trigonal W5AlN6 (space group #156); DFT-HSE06; volume of the unit cell 136.6 Å³; number of atoms in the cell 12